Computed values

| crystal | space group | system | functional | remark | result | experiment |
|---|---|---|---|---|---|---|
| BaSrBi2O6 | P21 | holes | r²SCAN+SOC | The undoped crystal's own electrons and holes change the coefficient by 10 μV/K or more up to 10¹⁸ per cm³ at 600 K and up to 10¹⁹ at 900 K, and the second set's often at heavier doping and lower temperature too. Those values, of which some even have their sign reversed, hang on the gap, and on giving electrons and holes the same relaxation time. r2SCAN usually makes a gap too narrow. HSE06 gives these bands a gap of 1.00 eV | Seebeck coefficient at 900 K (doping 1e+18 per cm³) -95 μV/K; Seebeck coefficient at 900 K (doping 1e+19 per cm³) 284 μV/K; Seebeck coefficient at 900 K (doping 1e+20 per cm³) 344 μV/K; Seebeck coefficient at 900 K (doping 1e+21 per cm³) 150 μV/K | - |
| tetragonal Ta4Mn | I4/m | (110) surface plane, d_slab = 5.1 Å | MACE-MPA-0 (machine-learned potential) | - | surface energy 2.48 J/m² | - |
| cubic Mn3Ir | Pm-3m | (111) surface plane, d_slab = 4.1 Å | PBEsol+SOC | - | theoretical band gap 0.00 eV | bulk Mn3Ir (L12 (AuCu3 type), Pm-3m): band gap = 0 eV (metallic, no gap) |
| EuSn | Cmcm | - | r²SCAN+U | - | mean spins with what they induce (Eu) 7.15 μB | - |